First-principles data

r²SCAN predicts that Au2Pd2Mo (No. 164) has a Pd quadrupolar coupling constant CQ (absolute value) of 77.2 MHz and a highest Pd NQR frequency of 23.2 MHz. r²SCAN gives EuLiBS3 (No. 62) a Eu quadrupolar coupling constant CQ (absolute value) of 74.8 MHz, a highest Eu NQR frequency of 21.4 MHz, an EFG tensor eigenvalue Vzz for B of 2.03 ×10²¹ V/m², a B-site field-gradient asymmetry parameter of 0.04, a B quadrupolar coupling constant CQ (absolute value) of 1.99 MHz and a highest B NQR frequency of 0.994 MHz. r²SCAN gives AlNbHf2 (No. 123) a Nb quadrupolar coupling constant CQ (absolute value) of 19.2 MHz, a highest Nb NQR frequency of 3.10 MHz, an EFG tensor eigenvalue Vzz for Al of -0.18 ×10²¹ V/m², an Al-site field-gradient asymmetry parameter of 0.46, an Al quadrupolar coupling constant CQ (absolute value) of 0.623 MHz and a highest Al NQR frequency of 0.180 MHz. r²SCAN gives AlInAu14 (No. 38) an Al quadrupolar coupling constant CQ (absolute value) of 4.54 MHz and a highest Al NQR frequency of 1.21 MHz. r2SCAN+U gives CrRbP2O7 (No. 14) a Cr quadrupolar coupling constant CQ (absolute value) of 1.44 MHz and a highest Cr NQR frequency of 0.757 MHz. r²SCAN gives GaScO3 (No. 62) a Ga quadrupolar coupling constant CQ (absolute value) of 13.0 MHz and a highest Ga NQR frequency of 7.26 MHz. r²SCAN predicts that Cu6GeMoS8 (No. 186) has a Mo quadrupolar coupling constant CQ (absolute value) of 0.469 MHz and a highest Mo NQR frequency of 0.141 MHz. r²SCAN predicts that SnInCa (No. 14) has an In quadrupolar coupling constant CQ (absolute value) of 68.1 MHz, a highest In NQR frequency of 11.0 MHz, an EFG tensor eigenvalue Vzz for Sn of 10.7 ×10²¹ V/m² and a Sn-site field-gradient asymmetry parameter of 0.65. r²SCAN predicts that Ni2Cu2Ga (C2/m) has a Cu quadrupolar coupling constant CQ (absolute value) of 6.31 MHz, a highest Cu NQR frequency of 3.55 MHz, an EFG tensor eigenvalue Vzz for Ga of 2.59 ×10²¹ V/m², a Ga-site field-gradient asymmetry parameter of 0.58, a Ga quadrupolar coupling constant CQ (absolute value) of 10.7 MHz and a highest Ga NQR frequency of 5.65 MHz. r²SCAN gives PuTh3Sr3N8 (No. 166) a Th quadrupolar coupling constant CQ (absolute value) of 4205 MHz and a highest Th NQR frequency of 1216 MHz. r²SCAN gives SnAl2MgSr (No. 44) a Mg quadrupolar coupling constant CQ (absolute value) of 4.09 MHz, a highest Mg NQR frequency of 1.15 MHz, an EFG tensor eigenvalue Vzz for Sn of -13.8 ×10²¹ V/m² and a Sn-site field-gradient asymmetry parameter of 0.20. r2SCAN+rVV10 predicts that K4OI2 (I4/mmm) has an I quadrupolar coupling constant CQ (absolute value) of 32.3 MHz and a highest I NQR frequency of 9.68 MHz. r²SCAN predicts that Al2Sr3Ge2 (No. 71) has a Ge quadrupolar coupling constant CQ (absolute value) of 7.86 MHz and a highest Ge NQR frequency of 1.31 MHz. r²SCAN predicts that RbNbAs2O8 (No. 12) has a Nb quadrupolar coupling constant CQ (absolute value) of 26.6 MHz, a highest Nb NQR frequency of 4.11 MHz, an EFG tensor eigenvalue Vzz for As of -12.7 ×10²¹ V/m², an As-site field-gradient asymmetry parameter of 0.17, an As quadrupolar coupling constant CQ (absolute value) of 95.7 MHz and a highest As NQR frequency of 48.1 MHz. r²SCAN gives SrRuTaO6 (P312) a Ru quadrupolar coupling constant CQ (absolute value) of 1.82 MHz, a highest Ru NQR frequency of 0.513 MHz, an EFG tensor eigenvalue Vzz for Ta of 9.20 ×10²¹ V/m², a Ta-site field-gradient asymmetry parameter of 0.01, a Ta quadrupolar coupling constant CQ (absolute value) of 705 MHz and a highest Ta NQR frequency of 151 MHz. r²SCAN predicts that Ga12Ni6Ba (No. 166) has a Ni quadrupolar coupling constant CQ (absolute value) of 4.23 MHz and a highest Ni NQR frequency of 2.29 MHz. r²SCAN predicts that SnZn2AuCa (No. 107) has a Zn quadrupolar coupling constant CQ (absolute value) of 2.72 MHz, a highest Zn NQR frequency of 0.753 MHz, an EFG tensor eigenvalue Vzz for Sn of 5.06 ×10²¹ V/m² and a Sn-site field-gradient asymmetry parameter of 0.00. r²SCAN gives Fe9Zr2Hf (No. 166) a Zr quadrupolar coupling constant CQ (absolute value) of 5.83 MHz and a highest Zr NQR frequency of 1.75 MHz. r²SCAN predicts that La2Pt4Ga3As (P-4m2) has an As quadrupolar coupling constant CQ (absolute value) of 46.1 MHz and a highest As NQR frequency of 23.0 MHz. r²SCAN predicts that Mo2NbSi6 (No. 21) has a Mo quadrupolar coupling constant CQ (absolute value) of 1.47 MHz and a highest Mo NQR frequency of 0.431 MHz. r²SCAN predicts that NiCu4S4 (No. 121) has a S quadrupolar coupling constant CQ (absolute value) of 7.55 MHz and a highest S NQR frequency of 3.79 MHz. r²SCAN predicts that TiNbCr (Imma) has a Nb quadrupolar coupling constant CQ (absolute value) of 41.9 MHz, a highest Nb NQR frequency of 6.70 MHz, an EFG tensor eigenvalue Vzz for Cr of -1.73 ×10²¹ V/m², a Cr-site field-gradient asymmetry parameter of 0.35, a Cr quadrupolar coupling constant CQ (absolute value) of 6.27 MHz and a highest Cr NQR frequency of 3.20 MHz. r²SCAN gives ZrCrB4 (Pbam) a Cr quadrupolar coupling constant CQ (absolute value) of 6.77 MHz and a highest Cr NQR frequency of 3.70 MHz. r2SCAN+rVV10 predicts that Y8AsTe4S3 (No. 166) has a S quadrupolar coupling constant CQ (absolute value) of 0.974 MHz and a highest S NQR frequency of 0.497 MHz.